Calculated properties

According to r2SCAN, FeNiCu in P4/nmm has a DOS at the Fermi level of 0.77 per eV per atom. At the r2SCAN level, Pd2ZrAl in P63/mmc shows a DOS at the Fermi level of 0.68 per eV per atom. According to r2SCAN, TaNiIr in P63/mmc has a DOS at the Fermi level of 0.21 per eV per atom. At the r2SCAN level, MgHf8 in I4/mmm shows a DOS at the Fermi level of 0.74 per eV per atom. According to r2SCAN, HfVPt6 in P4/mmm has a DOS at the Fermi level of 0.47 per eV per atom. At the r2SCAN level, Zr3C2N in I4/mmm shows a DOS at the Fermi level of 0.20 per eV per atom. According to r2SCAN, Sc2Mg2Ag2AuIn in P-4m2 has a DOS at the Fermi level of 0.47 per eV per atom. At the r2SCAN level, BaMg2Si2 in P4/nmm shows a DOS at the Fermi level of 0.17 per eV per atom.